Computed values

CuAg2Sn (space group C2/m) by DFT (PBEsol) → unit cell volume 134.5 Å³, number of atoms in the cell 8